Simulation summary

At the DFT (r2SCAN) level, monoclinic Sn3Ge2O10 (P2_1/c) shows a net magnetic moment of 0.00 μB/formula unit. At the LAK level, orthorhombic CoAl2SeO8 (Cmmm) (remark: another spin order may be lower) shows a total spin moment of 1.00 μB per formula unit.